DFT results

Within vdW-DF-C09, TiNi2 in #227 (remark: doubtful: it includes the strain energy of another functional's geometry) is found to have a formation energy of -0.4 eV/atom.
In2GaAlSb3As in #1 was studied in DFT-LDA, where its volume equals 29 Å³/atom.
Within HSE06 hybrid DFT, Ba2Fe3HP6O22 in P-1 is found to have a theoretical least direct gap of 4.04 eV.
Cs3Mn2SnBr9 in #164 was studied in r2SCAN+U+rVV10, where its net magnetic moment equals 0.0 μB/atom.